Q: What does r2SCAN+rVV10 give for anti-Ruddlesden-Popper Ca4Sb2O in I4/mmm?
A: The bulk/shear modulus ratio is 1.46, the vl is 5.18 km/s, the shear-wave speed cs is 3.10 km/s, the vm is 3.43 km/s, the Debye characteristic temperature is 348 K and the κ_min is 0.74 W/m-K.

Q: What does r2SCAN+rVV10 give for Ta3TeI7 in P6_3mc?
A: The bulk/shear modulus ratio is 1.59, the vl is 2.70 km/s, the shear-wave speed cs is 1.58 km/s, the vm is 1.75 km/s, the Debye characteristic temperature is 164 K and the κ_min is 0.32 W/m-K.

Q: What does DFT (r2SCAN) give for Cs2RbCo(CN)6 in P2_1/c?
A: The bulk/shear modulus ratio is 3.08, the vl is 2.92 km/s, the shear-wave speed cs is 1.39 km/s, the vm is 1.56 km/s, the Debye characteristic temperature is 165 K and the κ_min is 0.40 W/m-K.

Q: What does DFT (r2SCAN) give for W2AlB in P6_3/mmc (remark: metallic, and in good metals electrons carry most of the heat)?
A: The bulk/shear modulus ratio is 1.78, the vl is 5.55 km/s, the shear-wave speed cs is 3.14 km/s, the vm is 3.50 km/s, the Debye characteristic temperature is 436 K and the κ_min is 1.2 W/m-K.

Task: estimate the DFT (r2SCAN) result for HgCd5O6 in C2/m.
Answer: bulk/shear modulus ratio 3.89, vl 4.67 km/s, shear-wave speed cs 2.04 km/s, vm 2.31 km/s, Debye characteristic temperature 290 K and κ_min 0.87 W/m-K

Q: What does r2SCAN+rVV10 give for CoPt2Te6 in P-31m (remark: metallic, and in good metals electrons carry most of the heat)?
A: The bulk/shear modulus ratio is 1.62, the vl is 3.37 km/s, the shear-wave speed cs is 1.96 km/s, the vm is 2.17 km/s, the Debye characteristic temperature is 224 K and the κ_min is 0.49 W/m-K.

Task: estimate the DFT (r2SCAN) result for Ba2Ni2Al in C2/c (remark: metallic, and in good metals electrons carry most of the heat).
Answer: bulk/shear modulus ratio 2.50, vl 2.87 km/s, shear-wave speed cs 1.46 km/s, vm 1.64 km/s, Debye characteristic temperature 165 K and κ_min 0.37 W/m-K

Q: What does DFT (r2SCAN) give for Ta2W in C2/m (remark: metallic, and in good metals electrons carry most of the heat)?
A: The bulk/shear modulus ratio is 3.30, the vl is 4.33 km/s, the shear-wave speed cs is 2.01 km/s, the vm is 2.26 km/s, the Debye characteristic temperature is 261 K and the κ_min is 0.70 W/m-K.

Q: What does r2SCAN+rVV10 give for K2CuAs in Cmcm?
A: The bulk/shear modulus ratio is 2.12, the vl is 3.53 km/s, the shear-wave speed cs is 1.90 km/s, the vm is 2.12 km/s, the Debye characteristic temperature is 210 K and the κ_min is 0.45 W/m-K.

Q: What does DFT (r2SCAN) give for Ac2PH2Cl in P-3m1?
A: The bulk/shear modulus ratio is 1.43, the vl is 3.98 km/s, the shear-wave speed cs is 2.40 km/s, the vm is 2.65 km/s, the Debye characteristic temperature is 284 K and the κ_min is 0.63 W/m-K.

Task: estimate the DFT (r2SCAN) result for CaY2Ga9 in P4/mmm (remark: metallic, and in good metals electrons carry most of the heat).
Answer: bulk/shear modulus ratio 1.59, vl 4.40 km/s, shear-wave speed cs 2.57 km/s, vm 2.85 km/s, Debye characteristic temperature 316 K and κ_min 0.74 W/m-K

Task: estimate the DFT (r2SCAN) result for YScNi2B2C2 in P4mm (remark: metallic, and in good metals electrons carry most of the heat).
Answer: bulk/shear modulus ratio 1.93, vl 7.41 km/s, shear-wave speed cs 4.11 km/s, vm 4.57 km/s, Debye characteristic temperature 606 K and κ_min 1.7 W/m-K

Task: estimate the r2SCAN+rVV10 result for BeCdSn2As4 in I-4.
Answer: bulk/shear modulus ratio 1.87, vl 4.45 km/s, shear-wave speed cs 2.49 km/s, vm 2.77 km/s, Debye characteristic temperature 282 K and κ_min 0.62 W/m-K

Task: estimate the r2SCAN+rVV10 result for Al2SiTe in I-42d.
Answer: bulk/shear modulus ratio 1.83, vl 5.58 km/s, shear-wave speed cs 3.14 km/s, vm 3.49 km/s, Debye characteristic temperature 350 K and κ_min 0.75 W/m-K

Task: estimate the DFT (r2SCAN) result for Ta6W5Rh in Immm (remark: metallic, and in good metals electrons carry most of the heat).
Answer: bulk/shear modulus ratio 2.42, vl 4.78 km/s, shear-wave speed cs 2.47 km/s, vm 2.76 km/s, Debye characteristic temperature 322 K and κ_min 0.83 W/m-K

Task: estimate the DFT (r2SCAN) result for Y4CoTe in Pnma (remark: metallic, and in good metals electrons carry most of the heat).
Answer: bulk/shear modulus ratio 1.85, vl 4.06 km/s, shear-wave speed cs 2.27 km/s, vm 2.53 km/s, Debye characteristic temperature 253 K and κ_min 0.54 W/m-K